Calculated properties

compound, symmetry, functional, convex hull distance ΔE_hull [meV/atom], cohesive energy per atom [eV per atom], N(EF) [per eV per atom], Sommerfeld constant without mass enhancement [mJ/(mol K²)], theoretical density [g/cm^3], formation energy with SOC [eV per atom]
intermetallic Au6Ga2Al, "C2/m, #12", DFT-r2SCAN, 63, 3.47, 0.31, 6.57, 13.95, -0.159